When tetragonal Zr$_{3}$TiN$_{4}$ (I4/mmm, no. 139) is calculated with PET-OMat-S (machine-learned potential), the volume of the unit cell is 185.5 Å³ and the number of formula units Z is 2. We ran PET-OMAD-S (machine-learned potential) on rhombohedral NiAl (R-3m, no. 166) and found that its volume of the unit cell (hexagonal axes, Z = 3) is 70.41 Å³ and its volume per atom is 11.74 Å³. We ran r²SCAN on rhombohedral CaGeIn$_{4}$O$_{8}$ (R3m, no. 160) and found that its volume of the unit cell (hexagonal axes, 42 atoms) is 582.0 Å³. We ran r²SCAN on orthorhombic KPtB (Cmce, no. 64) and found that its volume of the unit cell is 520.6 Å³, its number of atoms in the cell is 24 and its volume per atom is 21.69 Å³. When tetragonal Pb$_{3}$MgSnS$_{5}$ (I4mm, no. 107) is calculated with GGA-PBEsol, the volume of the unit cell is 481.5 Å³, the number of formula units Z is 2 and the volume per atom is 24.07 Å³. When monoclinic ordered Mg$_{0.2}$Cd$_{0.8}$S$_{0.2}$Te$_{0.8}$ (Cm, no. 8) is calculated with GGA-PBE, the volume of the unit cell is 671.7 Å³ and the number of atoms in the cell is 20. When tetragonal Sr$_{2}$TiSnO$_{6}$ (I4/m, no. 87) is calculated with r²SCAN, the volume of the unit cell (20 atoms) is 251.5 Å³. When trigonal MgZn$_{5}$O$_{6}$ (P3m1, no. 156) is calculated with PET-OMAD-S (machine-learned potential), the volume of the unit cell (12 atoms) is 141.9 Å³ and the volume per atom is 11.83 Å³. We ran GGA-PBEsol on tetragonal VCr$_{2}$Co$_{5}$ (I4/mmm, no. 139) and found that its volume of the unit cell (16 atoms) is 167.3 Å³. When monoclinic YSc$_{3}$Al$_{4}$Ge$_{4}$ (Cm, no. 8) is calculated with N12, the volume of the unit cell (Z = 2) is 428.6 Å³ and the volume per atom is 17.86 Å³. We ran r2SCAN+rVV10 on Be2NF (Pmmn) and found that its volume of the unit cell (8 atoms) is 60.40 Å³ and its volume per atom is 7.550 Å³. When tetragonal ScGaAl$_{2}$ (P4/mmm, no. 123) is calculated with r²SCAN, the volume of the unit cell (4 atoms) is 67.28 Å³. We ran r²SCAN on triclinic CsLuHfO$_{4}$ (P-1, no. 2) and found that its volume of the unit cell (14 atoms) is 265.2 Å³. We ran PET-OMAD-S (machine-learned potential) on Ta3B2 (P4/mbm) and found that its volume of the unit cell (10 atoms) is 123.9 Å³. We ran GGA-PBEsol on hexagonal WP (P6$_{3}$mc, no. 186) and found that its volume of the unit cell (4 atoms) is 63.46 Å³. We ran r2SCAN+rVV10 on triclinic (C$_{8}$H$_{12}$N$_{2}$)(C$_{2}$H$_{2}$O$_{4}$) (P-1, no. 2) and found that its volume of the unit cell (Z = 1) is 250.2 Å³. When B3 MgO is calculated with SevenNet-l3i5 (machine-learned potential), the volume of the unit cell (Z = 4) is 98.47 Å³. We ran r²SCAN on orthorhombic MgGa$_{2}$SiN$_{4}$ (Pmm2, no. 25) and found that its volume of the unit cell is 88.60 Å³ and its number of atoms in the cell is 8. We ran r2SCANh on monoclinic ordered In$_{0.5}$Al$_{0.5}$P (Cm, no. 8) and found that its volume of the unit cell is 547.7 Å³, its number of atoms in the cell is 24 and its volume per atom is 22.82 Å³. We ran r2SCAN+D3(BJ)-ATM on rhombohedral Sc$_{2}$MgO$_{4}$ (R3m, no. 160) and found that its volume of the unit cell (hexagonal axes, 21 atoms) is 253.1 Å³. When NiMoO3 (R-3) is calculated with r2SCAN+rVV10, the volume of the unit cell (hexagonal axes, 30 atoms) is 302.3 Å³. We ran PET-OMat-S (machine-learned potential) on tetragonal Zn$_{5}$Ga$_{2}$S$_{8}$ (I-4m2, no. 119) and found that its volume of the unit cell is 624.0 Å³ and its number of atoms in the cell is 30. When trigonal Ga$_{3}$AlN$_{3}$P (P3m1, no. 156) is calculated with GGA-PBEsol, the volume of the unit cell is 208.1 Å³ and the number of atoms in the cell is 16. We ran SevenNet-0 (machine-learned potential) on rock-salt KF and found that its volume of the unit cell is 159.4 Å³ and its number of atoms in the cell is 8. When monoclinic AuAl$_{15}$Ti$_{8}$O$_{40}$ (Pm, no. 6) is calculated with HSE, the volume of the unit cell (Z = 1) is 665.0 Å³. We ran HSE on orthorhombic KAuSe (Cmcm, no. 63) and found that its volume of the unit cell is 378.7 Å³ and its number of atoms in the cell is 12. When tetragonal Hf$_{2}$TiSb (I-4, no. 82) is calculated with r²SCAN, the volume of the unit cell (Z = 8) is 674.9 Å³. When rhombohedral ordered Cd$_{0.5}$Zn$_{0.5}$Te$_{0.75}$Se$_{0.25}$ (R3m, no. 160) is calculated with GGA-PBEsol, the volume of the unit cell (hexagonal axes, 24 atoms) is 708.6 Å³. When HfZrW4 (F-43m) is calculated with SevenNet-l3i5 (machine-learned potential), the volume of the unit cell is 447.4 Å³ and the number of formula units Z is 4. When orthorhombic CuAuS (Cmcm, no. 63) is calculated with r²SCAN, the volume of the unit cell is 222.7 Å³ and the number of atoms in the cell is 12. When InAl2P2Sb (P3m1) is calculated with PET-OMAD-S (machine-learned potential), the volume of the unit cell is 146.3 Å³, the number of formula units Z is 1 and the volume per atom is 24.38 Å³. When GaAl4As3Bi2 (R3m) is calculated with GGA-PBEsol, the volume of the unit cell (hexagonal axes) is 785.5 Å³, the number of formula units Z is 3 and the volume per atom is 26.18 Å³.